First-principles data

We ran DFT (r2SCAN) on CuCr(SO4)3 (space group R-3) and found that its total spin moment is 1.00 μB per formula unit.

When tetragonal AgGaSe4Zn2 (space group I-4, No. 82) is calculated with DFT (r2SCAN), the net magnetic moment is 0.00 μB/formula unit.